Simulation summary

We ran DFT (r2SCAN) on Ba2RuO6 (Fm-3m) and found that its unit cell volume is 541.8 Å³ and its number of formula units Z is 4.

When LiTlCd3Zn7Co2S13 (Cm) is calculated with DFT (r2SCAN), the unit cell volume (Z = 2) is 1123 Å³ and the volume per atom is 20.80 Å³.

When trigonal Cd6Se5Te3Zn2 (P3m1) is calculated with hybrid DFT (HSE06), the unit cell volume is 476.2 Å³ and the number of formula units Z is 1.

When cubic BiTe (Fm-3m) is calculated with DFT (r2SCAN), the unit cell volume is 270.6 Å³ and the number of atoms in the cell is 8.

When triclinic AlCu2InS2Se2 (P1) is calculated with r²SCANh, the unit cell volume is 170.5 Å³ and the number of formula units Z is 1.

When tetragonal AlRh2W (P4/mmm) is calculated with MS-PBEl, the unit cell volume (Z = 1) is 55.51 Å³ and the volume per atom is 13.88 Å³.

When hexagonal Ca3Cd3NiPt2 (P-62m) is calculated with DFT (r2SCAN), the unit cell volume is 191.7 Å³ and the number of atoms in the cell is 9.

We ran DFT (r2SCAN) on rhombohedral Al3Ga4P3Sb4 (R3m) and found that its unit cell volume (hexagonal axes, Z = 3) is 1060 Å³ and its volume per atom is 25.24 Å³.

We ran DFT (LDA) on rhombohedral Mg3S2Se (R3m) (remark: doubtful: the cell isn't fully relaxed) and found that its unit cell volume (hexagonal axes, Z = 3) is 423.6 Å³.

When orthorhombic Al3AsInP3 (Pmm2) is calculated with MS2, the unit cell volume is 177.8 Å³ and the number of formula units Z is 1.

When NiAs-type CuSn is calculated with DFT (PBEsol), the unit cell volume is 73.12 Å³ and the number of formula units Z is 2.

When tetragonal AsOYZn (P4/nmm) is calculated with DFT (r2SCAN), the unit cell volume (8 atoms) is 137.7 Å³.

We ran MACE-MPA-0 (machine-learned potential) on orthorhombic Ca2CoN2Ni (Pmmm) and found that its unit cell volume is 89.58 Å³ and its number of formula units Z is 1.

We ran PET-OMat-S (machine-learned potential) on ScYAl2N4 (Pm) and found that its unit cell volume is 108.0 Å³, its number of atoms in the cell is 8 and its volume per atom is 13.50 Å³.

We ran r²SCAN+rVV10 on LiSn2IBr4 (C2/m) and found that its unit cell volume is 467.2 Å³ and its number of atoms in the cell is 16.

When tetragonal O5TaV (I4mm) is calculated with PET-OMat-S+D3(BJ) (machine-learned potential), the unit cell volume is 243.8 Å³, the number of formula units Z is 2 and the volume per atom is 17.41 Å³.

We ran DFT (r2SCAN) on monoclinic BaCaSe4Ti (P21/m) and found that its unit cell volume (14 atoms) is 413.9 Å³.

When Mn2Ni2Co (Cm) is calculated with PET-OMat-S (machine-learned potential), the unit cell volume is 107.8 Å³, the number of formula units Z is 2 and the volume per atom is 10.78 Å³.

We ran DFT (r2SCAN) on orthorhombic MnTiV2 (Immm) and found that its unit cell volume is 105.5 Å³ and its number of atoms in the cell is 8.

We ran r²SCAN0 on CsCl-type TmAu (Pm-3m) and found that its unit cell volume (2 atoms) is 43.56 Å³.

We ran TM on MgRh2B2 (I4/mmm) and found that its unit cell volume is 115.0 Å³, its number of atoms in the cell is 10 and its volume per atom is 11.50 Å³.

When orthorhombic BeCs2O4Si (Imm2) is calculated with r²SCAN+rVV10, the unit cell volume is 282.4 Å³ and the number of formula units Z is 2.

We ran DFT (PBEsol) on orthorhombic BGaIn2P3Sb (Amm2) and found that its unit cell volume (16 atoms) is 351.7 Å³.

We ran DFT (PBEsol) on Na2Ti4O9 (P-3c1) and found that its unit cell volume (Z = 2) is 340.8 Å³ and its volume per atom is 11.36 Å³.